DFT results

MgCd₄S₅ (space group No. 82), Ni_Mg center, under the most favorable growth conditions for the defect | r2SCAN+rVV10 with HSE06 band edges | formation energy (EF = Eg/2) 0.52 eV
CaSc₂O₄ (calcium scandate) (space group No. 63), N_O center, under growth conditions most conducive to the defect, on the 4a site at (0, 0, 0) | r2SCAN with HSE06 band edges (remark: further charges may be stable) | formation energy (EF = Eg/2) 1.57 eV
IrSiS (space group No. 14), P_S center, under the most favorable growth conditions for the defect | r2SCAN with HSE06 band edges | formation energy (EF = Eg/2) 1.28 eV
BaGa₂Si₂O₈ (space group No. 15), Sn_Ga center, 8f site at (0.08, 0.12, 0.53), most favorable growth conditions for the defect | r2SCAN with HSE06 band edges (remark: further charges may be stable) | formation energy (EF = Eg/2) 0.61 eV
pyroxene-type BiGaO₃, Vac_O center, 4c position, (x, y, z) = (0, 0.36, 0.25), growth chemical potentials minimizing the defect's E_form | r2SCAN with HSE06 band edges (remark: further charges may be stable; The perfect crystal gains by a distortion that a defect or a carrier set off in another calculation, so it is probably unstable at 0 K, and these numbers are for the undistorted form) | formation energy (EF = Eg/2) -0.26 eV
pre-perovskite lead titanate (space group No. 87), Bi_Pb center, under the most favorable growth conditions for the defect | r2SCAN with HSE06 band edges (remark: further charges may be stable) | formation energy (EF = Eg/2) -0.44 eV
Tb3CuSnS7 (space group P63), Sn vacancy, in the growth that favours it most | r2SCAN with HSE06 band edges | formation energy (EF = Eg/2) 2.98 eV
zinc-blende ZnSe (space group F-43m), O on Se's site, in the growth that favours it most | r2SCAN with HSE06 band edges | formation energy (EF = Eg/2) 1.03 eV
SrMgZnF6 (space group P-31c), F vacancy, in the growth that favours it most | r2SCAN with HSE06 band edges (remark: further charges may be stable) | formation energy (EF = Eg/2) 0.54 eV
CoP2 (space group P21/c), Co vacancy, in the growth that favours it most | r2SCAN with HSE06 band edges (remark: further charges may be stable) | formation energy (EF = Eg/2) 4.01 eV
Cd₂Si₂AsP₃ (space group No. 5), Vac_Cd center, under the most favorable growth conditions for the defect | r2SCAN with HSE06 band edges | formation energy (EF = Eg/2) 1.62 eV
stannite Ag2CdGeSe4 (space group I-42m), Li on Cd's site, in the growth that favours it most | r2SCAN+rVV10 with HSE06 band edges | formation energy (EF = Eg/2) 0.24 eV
K₂LiAlP₂ (space group No. 72), Vac_P center, under the most favorable growth conditions for the defect | r2SCAN with HSE06 band edges | formation energy (EF = Eg/2) 1.29 eV
BeTe (beryllium telluride) (space group No. 216), N_Te center, under the most favorable growth conditions for the defect | r2SCAN with HSE06 band edges | formation energy (EF = Eg/2) 2.00 eV
AuAsO4 (space group C2/c), Au vacancy, in equilibrium with the phases into which the crystal would decompose | r2SCAN with HSE06 band edges | formation energy (EF = Eg/2) 4.84 eV
Lu₃ScO₆ (space group No. 148), F_O center, 18f site at (0.03, 0.21, 0.4), most favorable growth conditions for the defect | r2SCAN with HSE06 band edges | formation energy (EF = Eg/2) -1.20 eV
Cu2MgSnSe4 (space group I-4), Tm on Cu's site, site 2c at 0 0.5 0.25, in the growth that favours it most | r2SCAN with HSE06 band edges (remark: further charges may be stable) | formation energy (EF = Eg/2) 1.88 eV
In₃GaO₆ (space group No. 206), Mg_In center, under the most favorable growth conditions for the defect | r2SCAN with HSE06 band edges (remark: further charges may be stable) | formation energy (EF = Eg/2) 1.65 eV
AgCu₂NbSe₄ (space group No. 111), vanadium substituting for niobium, under the most favorable growth conditions for the defect | r2SCAN+rVV10 with HSE06 band edges | formation energy (EF = Eg/2) 0.17 eV
Mg₂InPN₄ (space group No. 31), Vac_Mg center, Δμ from equilibrium with the host's decomposition products | r2SCAN with HSE06 band edges | formation energy (EF = Eg/2) 3.77 eV
Cu₂SiSeS₂ (space group No. 44), Al_Si center, under the most favorable growth conditions for the defect | r2SCAN with HSE06 band edges | formation energy (EF = Eg/2) 0.28 eV
NaPO3 (space group P-1), F on O's site, site 2i at 0.13 0.73 0.51, in the growth that favours it most | r2SCAN with HSE06 band edges | formation energy (EF = Eg/2) 0.97 eV
DyMoO₄Cl (space group No. 12), Mo_Dy center, under the most favorable growth conditions for the defect | r2SCAN with HSE06 band edges | formation energy (EF = Eg/2) 1.44 eV
TmPtSb (space group F-43m), As on Sb's site, in the growth that favours it most | r2SCAN with HSE06 band edges | formation energy (EF = Eg/2) 0.36 eV
HfP₂S₆ (space group No. 43), F_S center, Wyckoff position 16b at (0.01, 0.27, 0.33), most favourable chemical potential limit for the defect | r2SCAN+rVV10 with HSE06 band edges | formation energy (EF = Eg/2) 1.26 eV
chalcopyrite zinc silicon arsenide, Li_Zn center, under the most favorable growth conditions for the defect | r2SCAN with HSE06 band edges | formation energy (EF = Eg/2) 0.05 eV
Li2MgBr4 (space group Cmmm), Br vacancy, site 4g at 0.26 0 0, in the growth that favours it most | r2SCAN with HSE06 band edges | formation energy (EF = Eg/2) 0.01 eV
rhombohedral copper scandium oxide, C_O center, under the most favorable growth conditions for the defect | r2SCAN with HSE06 band edges | formation energy (EF = Eg/2) 7.40 eV
Lu2ZrO5 (space group Cmcm), Cl on O's site, site 8f at 0 0.05 0.62, in the growth that favours it most | r2SCAN with HSE06 band edges | formation energy (EF = Eg/2) -0.04 eV
Sb2SeS2 (space group R-3m), S vacancy, in the growth that favours it most | r2SCAN+rVV10 with HSE06 band edges (remark: further charges may be stable) | formation energy (EF = Eg/2) -0.34 eV
TiGeO₄ (space group No. 65), Vac_Ti center, under the most favorable growth conditions for the defect | r2SCAN with HSE06 band edges | formation energy (EF = Eg/2) 5.95 eV
Cu₂CdSnTe₂S₂ (space group No. 42), N_Te center, under the most favorable growth conditions for the defect | r2SCAN+rVV10 with HSE06 band edges | formation energy (EF = Eg/2) 2.71 eV